DFT results

[r²SCAN] Al3Nb2 [Fdd2]: E_hull = 60 meV atom⁻¹, E_coh = 5.10 eV atom⁻¹, D(E_F) = 0.53 per eV per atom, bare Sommerfeld coefficient = 6.20 mJ/(mol K²), ρ_calc = 5.45 g/cm³
[r²SCAN] In2Pd2Ba [I4/mmm]: E_hull = 41 meV atom⁻¹, E_coh = 3.66 eV atom⁻¹, D(E_F) = 0.40 per eV per atom, bare Sommerfeld coefficient = 4.70 mJ/(mol K²), ρ_calc = 7.58 g/cm³
[r²SCAN] Sn3Au4MgCa2 [P-4m2]: E_hull = 69 meV atom⁻¹, E_coh = 3.50 eV atom⁻¹, D(E_F) = 0.41 per eV per atom, bare Sommerfeld coefficient = 9.6 mJ/(mol K²), ρ_calc = 8.80 g/cm³, formation energy with SOC = -0.584 eV atom⁻¹
[r²SCAN] SnMg2Ag3S6 [C2/m]: E_hull = 69 meV atom⁻¹, E_coh = 3.43 eV atom⁻¹, D(E_F) = 0.49 per eV per atom, bare Sommerfeld coefficient = 13.8 mJ/(mol K²), ρ_calc = 4.97 g/cm³, formation energy with SOC = -0.674 eV atom⁻¹
[r²SCAN] SrRhGa [Pnma]: E_hull = 101 meV atom⁻¹, E_coh = 3.96 eV atom⁻¹, D(E_F) = 0.42 per eV per atom, bare Sommerfeld coefficient = 2.97 mJ/(mol K²), ρ_calc = 6.79 g/cm³
[r²SCAN] C54-TiSi2: E_hull = 23 meV atom⁻¹, E_coh = 5.20 eV atom⁻¹, D(E_F) = 0.35 per eV per atom, bare Sommerfeld coefficient = 2.49 mJ/(mol K²), ρ_calc = 4.12 g/cm³ [measured: Sommerfeld coefficient 3.36 mJ/(mol K²) (face-centred orthorhombic, single crystal, low-temperature heat capacity), density 4150 kg/m³ (orthorhombic)]
[r²SCAN] Ce2Tc3Cu [C2/m]: E_hull = 0.0 meV atom⁻¹, E_coh = 5.23 eV atom⁻¹, D(E_F) = 1.03 per eV per atom, bare Sommerfeld coefficient = 14.64 mJ/(mol K²), ρ_calc = 9.86 g/cm³
[r²SCAN] Pt2Pd8Te [C2/m]: E_hull = 22 meV atom⁻¹, E_coh = 4.33 eV atom⁻¹, D(E_F) = 1.05 per eV per atom, bare Sommerfeld coefficient = 27.3 mJ/(mol K²), ρ_calc = 13.34 g/cm³, formation energy with SOC = -0.106 eV atom⁻¹